Simulation summary

Task: estimate the r2SCAN+rVV10 result for hexagonal YCs<sub>6</sub>Te<sub>4</sub> (space group #186).
Answer: E<sub>hull</sub> 18 meV atom⁻¹, E<sub>coh</sub> per atom 3.03 eV/atom, density ρ 4.02 g cm⁻³ and formation energy with SOC -1.298 eV/atom

Q: What does r2SCAN+rVV10 give for C9H6FNO3S (space group P-1)?
A: The E<sub>hull</sub> is 385 meV atom⁻¹, the E<sub>coh</sub> per atom is 5.04 eV/atom and the density ρ is 1.75 g cm⁻³.

Task: estimate the r2SCAN+rVV10 result for C12H36I4O6S6Zn (space group R-3).
Answer: E<sub>hull</sub> 123 meV atom⁻¹, E<sub>coh</sub> per atom 3.71 eV/atom, density ρ 2.32 g cm⁻³ and formation energy with SOC -0.328 eV/atom

Task: estimate the r²SCAN result for ZrGeO4 (space group I41/a).
Answer: E<sub>hull</sub> 0.0 meV atom⁻¹, E<sub>coh</sub> per atom 6.29 eV/atom and density ρ 6.02 g cm⁻³

Task: estimate the r2SCAN+rVV10 result for monoclinic NpCaNa<sub>2</sub>Cl<sub>8</sub> (space group #10).
Answer: E<sub>hull</sub> 37 meV atom⁻¹, E<sub>coh</sub> per atom 3.97 eV/atom, density ρ 3.07 g cm⁻³ and formation energy with SOC -2.306 eV/atom

Q: What does r²SCAN give for monoclinic GaCdBaF<sub>7</sub> (space group #15)?
A: The E<sub>hull</sub> is 1 meV atom⁻¹, the E<sub>coh</sub> per atom is 4.43 eV/atom and the density ρ is 5.41 g cm⁻³.

Task: estimate the r2SCAN+rVV10 result for hexagonal sodium tricyanomelaminate trihydrate (space group #190).
Answer: E<sub>hull</sub> 117 meV atom⁻¹, E<sub>coh</sub> per atom 4.80 eV/atom and density ρ 1.86 g cm⁻³

Task: estimate the r2SCAN+rVV10 result for monoclinic RhKBr<sub>4</sub> (space group #15).
Answer: E<sub>hull</sub> 59 meV atom⁻¹, E<sub>coh</sub> per atom 3.09 eV/atom and density ρ 4.12 g cm⁻³

Q: What does r2SCAN+rVV10 give for rhombohedral PbMgAcI (space group #166)?
A: The E<sub>hull</sub> is 24 meV atom⁻¹, the E<sub>coh</sub> per atom is 3.50 eV/atom, the density ρ is 6.49 g cm⁻³ and the formation energy with SOC is -0.961 eV/atom.

Task: estimate the r2SCAN+rVV10 result for RbGdSe2 (space group R-3m).
Answer: E<sub>hull</sub> 0.0 meV atom⁻¹, E<sub>coh</sub> per atom 4.64 eV/atom and density ρ 5.41 g cm⁻³

Task: estimate the r2SCAN+U result for rhombohedral FeAgK<sub>2</sub>F<sub>6</sub> (space group #148).
Answer: E<sub>hull</sub> 6 meV atom⁻¹ and density ρ 3.83 g cm⁻³

Task: estimate the r2SCAN+rVV10 result for Cs7TaAs4 (space group Pmn21).
Answer: E<sub>hull</sub> 0.0 meV atom⁻¹, E<sub>coh</sub> per atom 2.81 eV/atom, density ρ 4.92 g cm⁻³ and formation energy with SOC -0.637 eV/atom

Q: What does r2SCAN+rVV10 give for triclinic C<sub>18</sub>H<sub>18</sub>N<sub>8</sub>NiO<sub>2</sub> (space group #2)?
A: The E<sub>hull</sub> is 233 meV atom⁻¹, the E<sub>coh</sub> per atom is 4.96 eV/atom and the density ρ is 1.60 g cm⁻³.

Q: What does r²SCAN give for Sr2CaCu (space group Cmcm)?
A: The E<sub>hull</sub> is 71 meV atom⁻¹, the E<sub>coh</sub> per atom is 2.37 eV/atom and the density ρ is 3.02 g cm⁻³.

Task: estimate the r²SCAN result for orthorhombic Sn<sub>2</sub>Ni<sub>3</sub>Sr<sub>2</sub> (space group #51).
Answer: E<sub>hull</sub> 97 meV atom⁻¹, E<sub>coh</sub> per atom 3.80 eV/atom, density ρ 6.18 g cm⁻³ and formation energy with SOC -0.358 eV/atom

Q: What does r2SCAN+rVV10 give for monoclinic Ba<sub>4</sub>Te<sub>3</sub>F<sub>2</sub> (space group #12)?
A: The E<sub>hull</sub> is 80 meV atom⁻¹, the E<sub>coh</sub> per atom is 4.77 eV/atom, the density ρ is 5.33 g cm⁻³ and the formation energy with SOC is -2.743 eV/atom.

Task: estimate the r2SCAN+U result for KNa2CoO4 (space group I-42m).
Answer: E<sub>hull</sub> 90 meV atom⁻¹ and density ρ 2.97 g cm⁻³

Q: What does r2SCAN+rVV10 give for monoclinic PaAgNa<sub>2</sub>Br<sub>8</sub> (space group #10)?
A: The E<sub>hull</sub> is 56 meV atom⁻¹, the E<sub>coh</sub> per atom is 3.42 eV/atom, the density ρ is 4.45 g cm⁻³ and the formation energy with SOC is -1.416 eV/atom.

Q: What does r2SCAN+U give for Cs4PuF7 (space group C2/m)?
A: The E<sub>hull</sub> is 74 meV atom⁻¹ and the density ρ is 4.69 g cm⁻³.

Q: What does r2SCAN+rVV10 give for monoclinic silicon monotelluride (space group #8)?
A: The E<sub>hull</sub> is 113 meV atom⁻¹, the E<sub>coh</sub> per atom is 3.63 eV/atom, the density ρ is 4.21 g cm⁻³ and the formation energy with SOC is 0.037 eV/atom.

Q: What does r2SCAN+rVV10 give for monoclinic CaN<sub>4</sub>H<sub>16</sub>B<sub>2</sub> (space group #12)?
A: The E<sub>hull</sub> is 180 meV atom⁻¹, the E<sub>coh</sub> per atom is 3.40 eV/atom and the density ρ is 1.24 g cm⁻³.

Task: estimate the r2SCAN+U result for orthorhombic Co<sub>2</sub>ZnCdF<sub>8</sub> (space group #65).
Answer: E<sub>hull</sub> 23 meV atom⁻¹ and density ρ 4.96 g cm⁻³

Q: What does r2SCAN+rVV10 give for monoclinic ScTm<sub>2</sub>Tl<sub>3</sub>Te<sub>6</sub> (space group #12) (remark: 4f levels left out)?
A: The E<sub>hull</sub> is 2 meV atom⁻¹, the density ρ is 7.49 g cm⁻³ and the formation energy with SOC is -1.126 eV/atom.

Q: What does r²SCAN give for tetragonal CuRa<sub>2</sub>Si<sub>2</sub>O<sub>7</sub> (space group #113)?
A: The E<sub>hull</sub> is 28 meV atom⁻¹, the E<sub>coh</sub> per atom is 5.75 eV/atom, the density ρ is 5.90 g cm⁻³ and the formation energy with SOC is -2.742 eV/atom.